In5AsSb4 (space group No. 8) | DFT (PBEsol) | conventional cell volume: 665.4 Å³ | number of formula units Z: 2
Sc3BN4 (space group No. 156) | DFT (PBE) | conventional cell volume: 101.6 Å³ | number of atoms in the cell: 8
AgGe2AsS6 (space group C2/c) | r2SCAN meta-GGA | conventional cell volume: 896.0 Å³ | number of atoms in the cell: 40
Sr4AlNbO8 (space group P21/c) | r²SCAN+rVV10 | conventional cell volume: 805.8 Å³ | number of atoms in the cell: 56 | volume per atom: 14.39 Å³